formula  space group  method  remark  Pugh's ratio B/G  speed of sound (longitudinal) [km/s]  speed of sound (transverse waves) [km/s]  average sound velocity [km/s]  Debye temperature (Θ_D) [K]  minimum phonon thermal conductivity [W/(m K)]
C8N8Ni2W  I4/mcm, #140  r2SCAN  -  2.02  5.18  2.82  3.15  348  0.83
Hf6AgAs2  P-62m  r2SCAN  metallic, and in good metals electrons carry most of the heat  2.07  4.27  2.32  2.58  285  0.68
La3Pd2ZnIn3  P-62m  r2SCAN  metallic, and in good metals electrons carry most of the heat  2.19  3.88  2.07  2.31  238  0.53
Nb5O9  P-1, #2  r2SCAN  metallic, and in good metals electrons carry most of the heat  2.52  6.97  3.55  3.98  520  1.5
CuGaRhS4  P4122, #91  r2SCAN  metallic, and in good metals electrons carry most of the heat  3.00  5.47  2.63  2.95  340  0.89
MgPdPtCu  Pmmm  r2SCAN  metallic, and in good metals electrons carry most of the heat  3.13  4.40  2.08  2.34  288  0.81
Bi3S2Te  P-3m1, #164  r2SCAN+rVV10  -  1.85  2.74  1.54  1.71  164  0.33
Bi2La2Y  P4/mbm, #127  r2SCAN+rVV10  metallic, and in good metals electrons carry most of the heat  1.55  3.56  2.10  2.33  216  0.42
V2RuIr5  Amm2  r2SCAN  metallic, and in good metals electrons carry most of the heat  1.74  5.85  3.34  3.71  462  1.2
AgAuMgSc  F-43m, #216  r2SCAN  metallic, and in good metals electrons carry most of the heat  2.58  4.13  2.09  2.34  263  0.66
AlPdTi6  C2/m, #12  r2SCAN  metallic, and in good metals electrons carry most of the heat  2.41  5.80  3.00  3.36  392  1.0
LaMg4Y3  P4/mmm, #123  r2SCAN  metallic, and in good metals electrons carry most of the heat  1.93  4.30  2.38  2.65  258  0.54
AgFeHf2  P4/mmm, #123  r2SCAN  metallic, and in good metals electrons carry most of the heat  3.05  3.88  1.85  2.09  238  0.62
VCrCoIr  Pmmm  r2SCAN  metallic, and in good metals electrons carry most of the heat  2.20  5.49  2.92  3.26  414  1.1
NSbSc4Sn  Cmcm, #63  r2SCAN  metallic, and in good metals electrons carry most of the heat  1.86  5.56  3.11  3.46  378  0.88
BaPd4Si2  P42/mnm, #136  r2SCAN  metallic, and in good metals electrons carry most of the heat  2.95  4.47  2.16  2.43  277  0.72